We ran r2SCAN on Cd2SiO4 (cadmium orthosilicate) (space group I4/mmm) (in the Sr2SiO4 lattice) and found that its lowest ω_opt(Γ) (< 0 if imaginary) is -45.62 cm^-1, its mean high-frequency relative permittivity is 4.880 and its n_∞ (orientational average) is 2.209.

We ran MACE-MPA-0 (machine-learned potential) on GeO2 (germania) (space group I41/amd) and found that its lowest ω_opt(Γ) (< 0 if imaginary) is 185.6 cm^-1.

When ordered TiCd0.75Hg0.25 (space group I4/mmm) is calculated with PBEsol, the lowest ω_opt(Γ) (< 0 if imaginary) is 77.23 cm^-1.

When NbCo3Si4 (space group R3) is calculated with GFN1-xTB (tight binding), the lowest ω_opt(Γ) (< 0 if imaginary) is 88.99 cm^-1.

When Ag2Ba2SeTeF2 (space group P4mm) is calculated with r2SCAN+D3(BJ)-ATM, the lowest ω_opt(Γ) (< 0 if imaginary) is 42.39 cm^-1, the mean high-frequency relative permittivity is 5.404 and the n_∞ (orientational average) is 2.325.

We ran PBEsol on AgPtZr (space group I4mm) and found that its lowest ω_opt(Γ) (< 0 if imaginary) is 117.0 cm^-1.

We ran r2SCAN on Sn3Rh3Zr3Li2Na (space group Imm2) (pressure: 9 GPa) and found that its lowest ω_opt(Γ) (< 0 if imaginary) is 107.5 cm^-1.

We ran r2SCAN on ordered Na0.8K0.2I (space group Immm) and found that its lowest ω_opt(Γ) (< 0 if imaginary) is 32.60 cm^-1.

We ran MACE-MPA-0 (machine-learned potential) on ZrWMo (space group I4mm) and found that its lowest ω_opt(Γ) (< 0 if imaginary) is 129.3 cm^-1.

We ran PBEsol on MoWCaSrO8 (space group I-4) and found that its lowest ω_opt(Γ) (< 0 if imaginary) is 80.76 cm^-1, its mean high-frequency relative permittivity is 3.838, its n_∞ (orientational average) is 1.959 and its linear birefringence (e-ray index minus o-ray index) is 0.013.

When ZrHfSe2Te2 (space group P2/m) (on the lattice of ZrTiSe2Te2) is calculated with rVV10, the lowest ω_opt(Γ) (< 0 if imaginary) is 50.15 cm^-1.

When BiInO3 (space group Pna21) is calculated with HSE06, the lowest ω_opt(Γ) (< 0 if imaginary) is 37.40 cm^-1.

When Pt8Co (space group I4/mmm) (pressure: 15 GPa) is calculated with PET-OMat-S (machine-learned potential), the lowest ω_opt(Γ) (< 0 if imaginary) is 99.79 cm^-1.

We ran r2SCAN on Au3CaB (space group P4mm) and found that its lowest ω_opt(Γ) (< 0 if imaginary) is 33.72 cm^-1.

We ran r2SCAN on SnCuY3S7 (space group P63) ((0001) in-plane biaxial strain of +1%) and found that its lowest ω_opt(Γ) (< 0 if imaginary) is 49.04 cm^-1, its mean high-frequency relative permittivity is 7.038 and its n_∞ (orientational average) is 2.653.

When ordered Zr0.5Ti0.5Zn2 (space group F-43m) ((001) in-plane biaxial strain of +2.25%) is calculated with r2SCAN, the lowest ω_opt(Γ) (< 0 if imaginary) is 101.5 cm^-1.